At the r2SCAN+rVV10 level, HfReSe3Te (#6) shows a near-Fermi-level density of states (DOS, window half-width ≈ 0.4 eV) of 0.543 states/eV per atom. At the r2SCAN+rVV10 shifted to the HSE06 gap level, C12H16CaK2N12O16 (#12) shows a direct absorption onset at α = 1 μm⁻¹ of 6.36 eV, a calculated absorption onset relative to the band gap of 0.17 eV, a direct absorption onset at α = 10 μm⁻¹ of 6.45 eV, a direct optical absorption coefficient α at λ = 589 nm of 0.00 per μm and an ideal solar cell efficiency for a 0.5 μm thick absorber with direct absorption only of 0.0 %. According to HSE06 with spin-orbit coupling where it matters, averaged at 300 K, CdBeTe2 (#122) has an avg. mh* at the HSE06 level of 0.49 m₀. According to r2SCAN, La4AgC (C2/c) has a Js of 0.082 T and a spin polarization of the density of states at the Fermi level of 9 %. According to r2SCAN+rVV10, V2MoO8(010) on top of rhombohedral Al2O3(0001) has a W_sep of 1.00 J m-2, a shortest nearest-neighbor distance across the interface of 1.83 angstrom and an interfacial dipole of 0.489 eV. According to r2SCAN, the Ca 2p core level of CaAl2O4 (P21/m) (reference: calcium, in space group 225) has an electron binding energy with the valence band edge Ev taken as zero of 344.17 eV, a XPS binding energy shift of -2.03 eV, an initial-state contribution to the binding energy shift of -4.82 eV and a final-state contribution to the core-level shift of 2.79 eV. At the r2SCAN+U level, Mg4NiO5 (C2/m) (at 600 K) shows a frequency below which phonons contribute 50% of κL in 100 nm grains of 175 cm-1 and a frequency below which phonons contribute 90% of κL in 100 nm grains of 427 cm-1. According to r2SCAN, HfWTi3C5 (R3m) (at 4 GPa) has a lattice parameter a of 3.096 angstrom, a c-axis length of 37.97 angstrom, a mass density of 8.947 g/cm³, a mean nearest-neighbor separation of 2.178 angstrom, a shortest center-to-vertex distance in the Hf coordination polyhedron of 2.247 angstrom and a longest Hf bond length in the first coordination shell of 2.259 angstrom. According to r2SCAN+rVV10, Hg(PF6)I (#1) has a calculated energy band gap of 2.1 eV. At the r2SCAN+rVV10 level, NiZr2Te4 (#8) shows a Ni-site Vzz of -0.80 ×10²¹ V/m², an EFG asymmetry (Ni) of 0.62, a magnitude of the Ni quadrupole coupling constant of 3.13 MHz and a Ni NQR frequency ν_NQR (highest line) of 1.66 MHz. According to r2SCAN+rVV10, Pt(111) on top of FeAl6(111), fit 3 has a W_sep of 4.58 J m-2, a shortest nearest-neighbor distance across the interface of 2.38 angstrom and a contact potential difference V_CPD of 1.50 eV. According to rVV10, TaNbIn (#107) has a near-Fermi-level density of states (DOS, window half-width ≈ 0.2 eV) of 0.793 states/eV per atom and an average Fermi velocity of 3.524 10⁵ m/s.